First-principles data

Q: What does vdW-DF-C09 give for SrMgPd2 [R-3m]?
A: The unit cell volume (hexagonal axes) is 267.7 Å³, the number of atoms in the cell is 12 and the volume per atom is 22.31 Å³.

Task: estimate the SevenNet-0 (machine-learned potential) result for In2GaAlO6 [R3].
Answer: unit cell volume (hexagonal axes) 331.9 Å³ and number of atoms in the cell 30

Q: What does DFT-r2SCAN give for Sm4RhSn4 [C2/m]?
A: The unit cell volume is 1926 Å³, the number of formula units Z is 8 and the volume per atom is 26.75 Å³.

Q: What does DFT-r2SCAN give for TiPd3Cu [Cmcm]?
A: The unit cell volume is 284.8 Å³ and the number of formula units Z is 4.